Simulation summary

optB88-vdW run on tetragonal Sr₄SbP₂ (No. 122), indium substituting for antimony, 1/4 substitution finished: density of states within about 0.4 eV of the Fermi level = 0.384 states/eV per atom
r2SCAN+rVV10 run on trigonal Ge₃Se₄ (No. 143) finished: density = 4.76 g/cm³, energy above competing phases = 9 meV/atom, cohesive energy = 3.54 eV/atom
DFT (PBEsol) run on monoclinic BaSnCuSe₃ (No. 11), +1% biaxial strain parallel to (010) finished: volume = 26.5 Å³ per atom
r2SCAN and r2SCAN+rVV10 run on triclinic ZnIn₂SeS₃ (No. 1) (remark: signs depend on the cell's orientation) finished: ions' part of the Pockels coefficient (r63) = -1.02 pm/V, ions' part of the Pockels coefficient (r52) = -0.52 pm/V, ions' part of the Pockels coefficient (r41) = -0.50 pm/V, ions' part of the Pockels coefficient (r43) = -0.19 pm/V, ions' part of the Pockels coefficient (r22) = -0.23 pm/V, ions' part of the Pockels coefficient (r62) = -0.13 pm/V
r2SCAN meta-GGA run on orthorhombic LaPd₅ (No. 65) finished: field gradient Vzz (La) = 2.76 ×10²¹ V/m², field gradient's asymmetry (La) = 0.40, quadrupole coupling size (La) = 13.7 MHz, highest NQR line (La) = 2.90 MHz
HSE06, as a correction to r2SCAN+rVV10 run on delafossite YCuO2 (R-3m), (01-12) surface, against: GaAs finished: surface ionisation energy by HSE06 = 5.30 eV, surface electron affinity by HSE06 = 1.37 eV
HSE06 hybrid DFT run on delafossite AgGaO₂ (No. 166), -1% [112̄0] uniaxial strain finished: lowest optical phonon at the zone centre (negative if imaginary) = 80.59 cm⁻¹
DFT-LDA run on tetragonal PdIn₅ (No. 123), -0.75% [110] uniaxial strain finished: volume = 23.9 Å³ per atom
DFT-LDA run on SnPt2Se6 (C2/m), +1% uniaxial strain along [010] finished: hole mass (harmonic mean over directions) = 0.399 m_e
HSE06 hybrid DFT run on orthorhombic LaPt₄Zn (No. 65) finished: formation energy = -0.98 eV per atom
MACE-MPA-0 (machine-learned potential) run on triclinic Fe₂Sb₂SeS (No. 2) finished: transverse speed of sound in a polycrystal = 3.222 km/s, elastic Debye temperature = 410.1 K
r2SCAN meta-GGA run on hexagonal La₃NiAl₃Ge₂ (No. 189) finished: elastic constant (C11) = 91.6 GPa, elastic constant (C12) = 58.8 GPa, elastic constant (C13) = 58.1 GPa, elastic constant (C33) = 147 GPa, elastic constant (C44) = 72.9 GPa
r2SCAN meta-GGA run on monoclinic Pt₅Si (No. 12) finished: elastic constant (C44) = 90.4 GPa, elastic constant (C55) = 33.5 GPa, elastic constant (C66) = 77.6 GPa, elastic constant (C15) = 10.3 GPa, elastic constant (C25) = -7.8 GPa, elastic constant (C35) = 4.0 GPa
DFT (PBEsol) run on orthorhombic Al₂PSb (No. 26), pressure: 6 GPa finished: lowest optical phonon at the zone centre (negative if imaginary) = 38.38 cm⁻¹, mean lattice thermal conductivity at 300 K = 16.04 W/(m K), mean lattice thermal conductivity at 300 K with a single isotope of each element = 16.20 W/(m K)
r2SCAN meta-GGA run on orthorhombic Sc₅CoRh₂ (No. 55) finished: states at the Fermi level per eV per atom of its element (Sc 3d) = 0.41, states at the Fermi level per eV per atom of its element (Co 3d) = 0.17, states at the Fermi level per eV per atom of its element (Rh 4d) = 0.16
optB88-vdW run on tetragonal Ba₂SrCa (No. 99) finished: volume = 54.9 Å³ per atom
DFT (PBEsol) run on orthorhombic SnSi₃ (No. 44), -0.8% [001] uniaxial strain finished: lowest optical phonon at the zone centre (negative if imaginary) = 42.67 cm⁻¹
r2SCAN meta-GGA run on tetragonal NaBa₂Ag₂ (No. 127) finished: mean Bader basin volume (Na) = 21.4 Å³, mean Bader basin volume (Ba) = 35.0 Å³, mean Bader basin volume (Ag) = 45.2 Å³
r2SCAN with HSE06 band edges run on tetragonal Hf₂Pd₂AlSb (No. 122), germanium substituting for antimony, at the chemical potential limit most favorable to the defect finished: formation energy with Fermi level in mid gap = 0.85 eV
r2SCAN meta-GGA run on monoclinic NaCu(SO₄)₂ (No. 12) finished: energy above hull = 27 meV/atom, cohesive energy = 4.19 eV/atom, density = 3.26 g/cm³
r2SCAN+U run on monoclinic CuZnGe₂O₆ (No. 15) finished: mean Bader basin volume (Cu) = 9.0 Å³, mean Bader basin volume (Zn) = 9.5 Å³, mean Bader basin volume (Ge) = 7.8 Å³, mean Bader basin volume (O) = 13.2 Å³
r2SCAN with HSE06 band edges run on AlTaO4 (Pbcn), Mg on Al's site, in the growth that favours it most finished: formation energy with Fermi level at valence band top (charge +1) = 1.91 eV, formation energy with Fermi level at valence band top (charge -1) = 2.84 eV
r2SCAN meta-GGA run on tetragonal TiSn₂O₆ (No. 136), (110) face, terminated by 3 O, with Ti₂Sn₄O₆ beneath finished: outer atoms move out from slab middle (O) = 0.02 Å
HSE06 hybrid DFT run on orthorhombic SrZrO₃ (No. 62), chlorine substituting for oxygen, Wyckoff position 4c at (0.48, 0.25, 0.57) (remark: further charges may be stable) finished: transition level above valence band (+1/0) = 5.31 eV, transition level below conduction band (+1/0) = 0.00 eV
HSE06 hybrid DFT run on orthorhombic BaPtGaSn₂ (No. 44) finished: density of states within about 0.2 eV of the Fermi level = 0.300 states/eV per atom
r2SCAN+U shifted to the HSE06 gap run on monoclinic Cd₅V₃O(PO₄)₆ (No. 15) finished: refractive index at 589 nm (at 4° from c) = 1.77, refractive index at 589 nm (nearly perpendicular to the bc plane) = 1.79, refractive index at 589 nm (along b) = 1.81
DFT (PBEsol) run on hexagonal LaY₃ (No. 187) finished: lowest optical phonon at the zone centre (negative if imaginary) = 46.81 cm⁻¹
HSE06 hybrid DFT run on monoclinic Cu₂MgIn₂S₅ (No. 8) finished: lattice thermal conductivity in its best direction at 300 K by the Boltzmann equation in HSE06 = 6.09 W/(m K)
r2SCAN+rVV10 run on cubic Rb₂LiCmI₆ (No. 225) finished: sizes of spin moments (with spin-orbit coupling, Cm) = 6.64 μB
r2SCAN+rVV10 run on orthorhombic BaLa₂CuS₄ (No. 63) finished: field gradient Vzz (Ba) = 4.26 ×10²¹ V/m², field gradient's asymmetry (Ba) = 0.09, quadrupole coupling size (Ba) = 24.3 MHz, highest NQR line (Ba) = 12.2 MHz, field gradient Vzz (La) = 3.21 ×10²¹ V/m², field gradient's asymmetry (La) = 0.00
r2SCAN meta-GGA run on orthorhombic ZrO₂ (No. 62), T = 600 K finished: lattice thermal conductivity (a) = 5.2 W/(m K), lattice thermal conductivity (b) = 7.1 W/(m K), lattice thermal conductivity (c) = 5.7 W/(m K)
r2SCAN+rVV10 run on orthorhombic CsLiAg₂Br₄ (No. 23) finished: electron density of states mass = 0.49 m_e, effective density of conduction states at 300 K = 8.6e+18 per cm³, distance to the next conduction band = 1.94 eV, hole mass = 0.79 m_e, hole density of states mass = 0.78 m_e, effective density of valence states at 300 K = 1.7e+19 per cm³